First-principles data

Q: What does perturbation theory (r²SCAN) give for RbGaSb4 in Pnma (temperature: 300, bands: hse06, carriers: holes, doping: 19)?
A: The AMSET input high-frequency relative permittivity is 11.1.